Calculated properties

| Compound | Space group | Theory | Result |
|---|---|---|---|
| B1 lead telluride | - | r2SCAN meta-GGA | unit cell volume 277.5 Å³; number of atoms in the cell 8; volume per atom 34.69 Å³ |
| Al2GaP3 | Cc, #9 | GFN1-xTB (tight binding) | volume of the unit cell 522.0 Å³; number of formula units Z 4 |
| Pt3Ni5Si8 | Cm | PET-OMat-S (machine-learned potential) | volume of the conventional unit cell (Z = 2) 428.6 Å³ |
| Ga7InAs8 | F-43m, #216 | r2SCAN meta-GGA | unit cell volume 1500 Å³; number of formula units Z 4 |
| ordered Ta0.25Nb0.75Se2 | R3m, #160 | HSE06+D3(BJ) | cell volume (hexagonal axes, 36 atoms) 734.1 Å³ |
| Sn2As3O10 | Cm, #8 | r2SCAN meta-GGA | volume of the unit cell (Z = 2) 423.7 Å³; volume per atom 14.12 Å³ |
| body-centered cubic tin | - | r2SCAN meta-GGA | unit cell volume 53.84 Å³; number of atoms in the cell 2 |
| AgCuAl2S4 | I-42m | r2SCAN meta-GGA | volume of the conventional unit cell (Z = 2) 315.2 Å³; volume per atom 19.70 Å³ |
| Zn2PdRh | P4/mmm, #123 | MS-B86bl | unit cell volume 54.14 Å³; number of atoms in the cell 4 |
| Nb10W | C2/m, #12 | DFT (PBEsol) | unit-cell volume (Z = 2) 380.7 Å³ |
| AgPdI3O9 | P-1, #2 | PBE+D3 | cell volume V (28 atoms) 436.0 Å³ |
| Mg4RuAg3 | P4/mmm | PET-OMat-S (machine-learned potential) | cell volume 141.9 Å³; number of atoms in the cell 8 |